Calculated properties

* Sn7GeAs8Se8 [P2]: r2SCAN+D3(BJ) shortest As–neighbor distance in the first coordination shell 2.450 Å, largest As–ligand distance in the first coordination shell 2.661 Å